Simulation summary

[DFT (PBEsol)] BaCdF₄ (barium cadmium fluoride) [P4/mmm] (remark: doubtful: the cell and its end members may not have kept one structure): mixing enthalpy with respect to Fm3̄m CdF₂ and Fm3̄m BaF₂ = 69.00 meV/atom